Compound & Space group & Method & Imaginary part of the film's refractive index at 248 nm & Optical constant n of the film at a wavelength of 248 nm \\
\hline
Cu2CoO4 & C2/m & r2SCAN+U with the gap of HSE06, with independent particles & 0.94 & 1.42 \\